First-principles data

Compound & Space group & Theory & Result \\
\hline
cubic NaAgO & F-43m, no. 216 & PBEsol & unit cell volume 174.2 Å³; number of atoms in the cell 12 \\
cubic KGeBr3 & P2_13, no. 198 & r²SCAN & unit cell volume (Z = 4) 757.4 Å³ \\
hexagonal LuAuO2 & P6_3/mmc, no. 194 & optB88-vdW+U & unit cell volume (Z = 2) 127.1 Å³ \\
rhombohedral Ga3Al2P2Sb3 & R3m, no. 160 & HISS & unit cell volume (hexagonal axes) 748.6 Å³; number of atoms in the cell 30 \\
triclinic MgFe4MoO8 & P-1, no. 2 & r2SCAN+U & unit cell volume 154.3 Å³; number of formula units Z 1 \\
KNaSnBr6 & P-31c & r2SCAN+rVV10 & unit cell volume (Z = 2) 607.9 Å³ \\
Ho2Co2Al & Immm & r²SCAN & unit cell volume 182.4 Å³; number of atoms in the cell 10; volume per atom 18.24 Å³ \\
cubic Ge3N4 & I-43d, no. 220 & PBEsol & unit cell volume 320.7 Å³; number of atoms in the cell 28 \\
In2GaSb3 & Imm2 & LDA & unit cell volume 379.7 Å³; number of atoms in the cell 12 \\
cubic MgZn3Se4 & Pm-3m, no. 221 & PET-OMat-S (machine-learned potential) & unit cell volume 158.4 Å³; number of atoms in the cell 8; volume per atom 19.80 Å³ \\
hexagonal ReOs & P-6m2, no. 187 & PBE & unit cell volume (2 atoms) 29.16 Å³ \\
rhombohedral Ga6PAs5 & R3, no. 146 & r²SCAN & unit cell volume (hexagonal axes) 802.7 Å³; number of formula units Z 3 \\